TiW (space group Fd$\bar{3}$m); PBEsol+DMFT; electronic heat capacity coefficient γ 8.662 mJ/(mol K²)
AuTeSe$_4$ (space group C2/m); r2SCAN+rVV10; energy above hull 104 meV/atom; cohesive energy 2.80 eV/atom; states at Fermi level 0.41 per eV per atom; unenhanced Sommerfeld coefficient 5.76 mJ/(mol K²); density 6.89 g/cm³; formation energy with spin-orbit coupling 0.054 eV/atom
MoRu$_5$ (space group Cm); r²SCAN; energy above hull 29 meV/atom; cohesive energy 6.20 eV/atom; states at Fermi level 0.81 per eV per atom; unenhanced Sommerfeld coefficient 11.52 mJ/(mol K²); density 12.04 g/cm³
YCu$_3$O$_6$ (space group P6$_3$mc); PET-MAD, harmonic, at constant volume, on a structure that the potential relaxed and DFT didn't; harmonic heat capacity at 298 K by a learned potential 188 J/(mol K)
LaSmRh4Si4 (space group Cmmm), -0.5% biaxial strain in the (010) plane; PBEsol+DMFT; electronic heat capacity coefficient γ 13.77 mJ/(mol K²)
Ni$_2$AlSi$_2$ (space group P$\bar{3}$m1); PBEsol+DMFT; electronic heat capacity coefficient γ 2.840 mJ/(mol K²)
Y$_4$ScMg$_3$ (space group P4/mmm); r²SCAN; energy above hull 22 meV/atom; cohesive energy 3.27 eV/atom; states at Fermi level 1.10 per eV per atom; unenhanced Sommerfeld coefficient 20.80 mJ/(mol K²); density 3.49 g/cm³
half-Heusler LuPtBi; PET-OMAD-S (machine-learned potential); lowest optical phonon at the zone centre (negative if imaginary) 119.1 cm⁻¹; mean linear thermal expansion coefficient at 300 K 12.64 10⁻⁶/K; mean Grüneisen parameter at 300 K 2.240; heat capacity at constant pressure at 300 K 75.18 J/(mol K); entropy at 298.15 K 134.46 J/(mol K)
YbFeON (space group Pca2$_1$); r²SCAN; energy above hull 185 meV/atom; cohesive energy 5.16 eV/atom; states at Fermi level 0.41 per eV per atom; unenhanced Sommerfeld coefficient 3.92 mJ/(mol K²); density 7.85 g/cm³; formation energy with spin-orbit coupling -1.596 eV/atom
PdNi$_6$ (space group R$\bar{3}$m); PBEsol+DMFT; electronic heat capacity coefficient γ 164.85 mJ/(mol K²)
Mn$_4$Ni$_{15}$Pd (space group P4/mmm); r²SCAN; energy above hull 27 meV/atom; cohesive energy 4.49 eV/atom; states at Fermi level 0.57 per eV per atom; unenhanced Sommerfeld coefficient 26.8 mJ/(mol K²); density 8.87 g/cm³
FeCoSn$_4$(1 0 0) surface (space group I422), 6.3 Å film; PBEsol+DMFT; electronic heat capacity coefficient γ 32.610 mJ/(mol K²)
Ti$_8$Zn (space group I4/mmm); r²SCAN; energy above hull 53 meV/atom; cohesive energy 4.33 eV/atom; states at Fermi level 0.78 per eV per atom; unenhanced Sommerfeld coefficient 16.47 mJ/(mol K²); density 4.87 g/cm³
Zr$_{23}$IrN$_{12}$ (space group Pmm2); a learned potential, harmonic, at constant volume, without any electrons' part, on a structure that the potential relaxed and DFT didn't; harmonic heat capacity at 298 K by a learned potential 745 J/(mol K)
Ta$_2$V$_4$W$_5$ (space group P$\bar{1}$); r²SCAN; energy above hull 93 meV/atom; cohesive energy 6.81 eV/atom; states at Fermi level 0.89 per eV per atom; unenhanced Sommerfeld coefficient 23.2 mJ/(mol K²); density 14.62 g/cm³; formation energy with spin-orbit coupling -0.031 eV/atom
Co$_2$TiAl (space group P4/mmm); PBEsol+DMFT; electronic heat capacity coefficient γ 15.312 mJ/(mol K²)
Ga2Al3P5 (space group C2); PET-OMAD-S (machine-learned potential); lowest optical phonon at the zone centre (negative if imaginary) 111.3 cm⁻¹; mean linear thermal expansion coefficient at 300 K 3.447 10⁻⁶/K; mean Grüneisen parameter at 300 K 0.484; heat capacity at constant pressure at 300 K 212.5 J/(mol K); entropy at 298.15 K 237.3 J/(mol K)
Sr$_3$Se$_2$Te (space group P$\bar{3}$m1); PET-OMAD-S (machine-learned potential); lowest optical phonon at the zone centre (negative if imaginary) 70.67 cm⁻¹; mean linear thermal expansion coefficient at 300 K 19.02 10⁻⁶/K; thermal expansion coefficient across the c axis at 300 K 18.64 10⁻⁶/K; thermal expansion coefficient along the c axis at 300 K 19.79 10⁻⁶/K; mean Grüneisen parameter at 300 K 1.804; heat capacity at constant pressure at 300 K 150.54 J/(mol K)
In$_4$P$_2$AsSb (space group P$\bar{4}$m2); r²SCAN; lowest optical phonon at the zone centre (negative if imaginary) 42.27 cm⁻¹; mean linear thermal expansion coefficient at 300 K 5.488 10⁻⁶/K; mean Grüneisen parameter at 300 K 0.696; heat capacity at constant pressure at 300 K 187.44 J/(mol K); entropy at 298.15 K 291.36 J/(mol K)
FeNi$_8$Ge$_2$ (space group Immm); r²SCAN; energy above hull 72 meV/atom; cohesive energy 4.65 eV/atom; states at Fermi level 0.69 per eV per atom; unenhanced Sommerfeld coefficient 17.9 mJ/(mol K²); density 8.80 g/cm³
CoPtSi$_4$ (space group P4/mmm); r²SCAN; energy above hull 0.0 meV/atom; cohesive energy 5.28 eV/atom; states at Fermi level 0.20 per eV per atom; unenhanced Sommerfeld coefficient 2.82 mJ/(mol K²); density 7.20 g/cm³; formation energy with spin-orbit coupling -0.435 eV/atom
Mg$_8$Au$_2$Ga (space group Immm); r²SCAN; energy above hull 32 meV/atom; cohesive energy 2.45 eV/atom; states at Fermi level 0.28 per eV per atom; unenhanced Sommerfeld coefficient 7.2 mJ/(mol K²); density 5.07 g/cm³; formation energy with spin-orbit coupling -0.338 eV/atom
PrMoN$_2$ (space group Pnma); r2SCAN, harmonic, at constant volume; harmonic heat capacity at 298 K by r2SCAN 79.2 J/(mol K)
LaFeSn3 (space group I4mm); r²SCAN; energy above hull 124 meV/atom; cohesive energy 4.00 eV/atom; states at Fermi level 0.46 per eV per atom; unenhanced Sommerfeld coefficient 5.40 mJ/(mol K²); density 7.36 g/cm³; formation energy with spin-orbit coupling -0.325 eV/atom